Simulation summary

[r2SCAN meta-GGA] monoclinic PdCu5Zn4 (C2/m): C46 = 6.4 GPa
[r2SCAN meta-GGA] MgZrRh2 (Fm-3m): C11 = 252 GPa, C12 = 119 GPa, C44 = 73.5 GPa
[r2SCAN meta-GGA] orthorhombic La2GeSi3 (Imm2): C44 = 30.8 GPa, C55 = 41.9 GPa, C66 = 39.7 GPa
[r2SCAN meta-GGA] CaRuO3 (R-3): C15 = 6.4 GPa
[r2SCAN meta-GGA] Ni3Sn-type La3Al: C11 = 61.0 GPa, C12 = 28.4 GPa, C13 = 24.2 GPa, C33 = 73.9 GPa, C44 = 23.4 GPa
[r2SCAN meta-GGA] monoclinic Ba2N2F (C2/c): C11 = 59.2 GPa, C12 = 25.5 GPa, C13 = 28.6 GPa, C22 = 65.9 GPa, C23 = 36.9 GPa, C33 = 93.2 GPa
[r2SCAN+rVV10] monoclinic Y6As2TeSe3 (C2/m): C44 = 82.6 GPa, C55 = 39.2 GPa, C66 = 34.6 GPa, C15 = 20.8 GPa, C25 = -11.0 GPa, C35 = -8.2 GPa
[r2SCAN+rVV10] C12HNF10 (C2): C46 = 4.0 GPa
[r2SCAN meta-GGA] Au7Sb (C2/m): C44 = 27.8 GPa, C55 = 9.4 GPa, C66 = 21.3 GPa, C15 = -7.4 GPa, C25 = -2.3 GPa, C35 = -11.7 GPa
[r2SCAN meta-GGA] cubic Rb2KHoF6 (Fm-3m): C11 = 79.3 GPa, C12 = 8.9 GPa, C44 = 0.2 GPa
[r2SCAN meta-GGA] triclinic Sr2V2O7 (P-1): C44 = 21.7 GPa, C55 = 42.0 GPa, C66 = 35.0 GPa, C14 = 2.5 GPa, C15 = -17.2 GPa, C16 = -13.1 GPa
[r2SCAN meta-GGA] monoclinic Ba3Zn4Si2 (C2/m): C44 = 27.0 GPa, C55 = 20.0 GPa, C66 = 26.7 GPa, C15 = -3.6 GPa, C25 = 3.9 GPa, C35 = -1.0 GPa
[r2SCAN meta-GGA] trigonal La9Co2In3 (P-3m1): C11 = 69.4 GPa, C12 = 25.2 GPa, C13 = 19.6 GPa, C33 = 75.3 GPa, C44 = 19.6 GPa, C14 = -5.6 GPa
[r2SCAN+rVV10] triclinic La3CI5 (P-1): C24 = 0.4 GPa, C25 = -1.8 GPa, C26 = -5.3 GPa, C34 = -6.5 GPa, C35 = -4.1 GPa, C36 = 1.5 GPa
[r2SCAN meta-GGA] orthorhombic Mg8PtSn2 (Immm): C11 = 102 GPa, C12 = 41.4 GPa, C13 = 22.6 GPa, C22 = 69.0 GPa, C23 = 38.2 GPa, C33 = 77.7 GPa
[r2SCAN meta-GGA] hexagonal EuZnSi (P6_3/mmc): C11 = 151 GPa, C12 = 26.4 GPa, C13 = 32.4 GPa, C33 = 75.7 GPa, C44 = 46.5 GPa
[r2SCAN meta-GGA] orthorhombic Pr3RuO7 (Amm2): C11 = 247 GPa, C12 = 122 GPa, C13 = 64.2 GPa, C22 = 275 GPa, C23 = 102 GPa, C33 = 96.3 GPa
[r2SCAN meta-GGA] triclinic PtRhF6 (P-1): C45 = -2.2 GPa, C46 = 5.9 GPa, C56 = 22.1 GPa
[r2SCAN meta-GGA] orthorhombic SrNi5As3 (Cmcm): C44 = 41.2 GPa, C55 = 69.4 GPa, C66 = 48.7 GPa
[r2SCAN meta-GGA] cubic Fe4PdPt (F-43m): C11 = 270 GPa, C12 = 150 GPa, C44 = 117 GPa
[r2SCAN meta-GGA] monoclinic Y4CuO7 (C2/m): C11 = 287 GPa, C12 = 167 GPa, C13 = 87.8 GPa, C22 = 283 GPa, C23 = 60.2 GPa, C33 = 182 GPa
[r2SCAN meta-GGA] orthorhombic BaAlH5 (Pna2_1): C11 = 60.1 GPa, C12 = 25.1 GPa, C13 = 29.0 GPa, C22 = 72.8 GPa, C23 = 23.3 GPa, C33 = 69.4 GPa
[r2SCAN+U] triclinic Fe7(PO4)6 (P-1): C11 = 262 GPa, C12 = 83.9 GPa, C13 = 68.6 GPa, C22 = 202 GPa, C23 = 81.9 GPa, C33 = 164 GPa
[r2SCAN+rVV10] orthorhombic Ba2ZnSbTe5 (Cmc2_1): C44 = 12.6 GPa, C55 = 10.7 GPa, C66 = 19.6 GPa
[r2SCAN+rVV10] monoclinic C6H2KN3O7 (P2_1/m): C44 = 1.4 GPa, C55 = 18.0 GPa, C66 = 7.6 GPa, C15 = -5.5 GPa, C25 = -2.3 GPa, C35 = -13.6 GPa
[r2SCAN meta-GGA] tetragonal Fe3Rh2Pd (P4/mmm): C11 = 292 GPa, C12 = 111 GPa, C13 = 180 GPa, C33 = 232 GPa, C44 = 90.8 GPa, C66 = 70.3 GPa
[r2SCAN+U] triclinic Ca2Mn9O13 (P-1): C11 = 225 GPa, C12 = 88.4 GPa, C13 = 84.6 GPa, C22 = 240 GPa, C23 = 104 GPa, C33 = 187 GPa
[r2SCAN meta-GGA] FeAuZn6 (P4/mmm): C11 = 160 GPa, C12 = 81.5 GPa, C13 = 109 GPa, C33 = 129 GPa, C44 = 52.2 GPa, C66 = 51.6 GPa
[r2SCAN meta-GGA] tetragonal Pt6AuAl (P4/mmm): C11 = 289 GPa, C12 = 233 GPa, C13 = 205 GPa, C33 = 308 GPa, C44 = 63.0 GPa, C66 = 97.9 GPa
[r2SCAN+U] monoclinic BaTiF5 (C2/c): C11 = 98.4 GPa, C12 = 21.9 GPa, C13 = 41.8 GPa, C22 = 83.1 GPa, C23 = 40.8 GPa, C33 = 82.0 GPa
[r2SCAN meta-GGA] monoclinic Sc5S7 (C2/m): C44 = 25.8 GPa, C55 = 47.5 GPa, C66 = 65.4 GPa, C15 = -7.0 GPa, C25 = -0.8 GPa, C35 = 1.4 GPa
[r2SCAN meta-GGA] Sr3IrO6 (P1): C44 = 53.7 GPa, C55 = 38.0 GPa, C66 = 55.0 GPa, C14 = -2.5 GPa, C15 = -1.6 GPa, C16 = 5.9 GPa